Calculated properties

LaTaO4 [C2/c] by r²SCAN → unit cell volume 331.7 Å³, number of formula units Z 4, volume per atom 13.82 Å³
P2O2F4 [P-1] by PBE+D3 → cell volume V (Z = 2) 259.2 Å³
Mn3CuGa2 [P-3m1] by r²SCAN → cell volume V 83.76 Å³, number of atoms in the cell 6, volume per atom 13.96 Å³
V3Mo5 [P4/mmm] by PET-OMat-S (machine-learned potential) → conventional cell volume (8 atoms) 118.6 Å³, volume per atom 14.82 Å³
half-Heusler LuNiBi by PBEsol → conventional cell volume (12 atoms) 250.6 Å³
Zr5Mn3 [P4/mmm] by r²SCAN → cell volume 142.8 Å³, number of formula units Z 1, volume per atom 17.85 Å³
Ca2PbBr6 [P-31m] by PBEsol → cell volume 297.3 Å³, number of atoms in the cell 9, volume per atom 33.03 Å³
Mo2Rh [Fd-3m] by r²SCAN → unit cell volume 374.3 Å³, number of atoms in the cell 24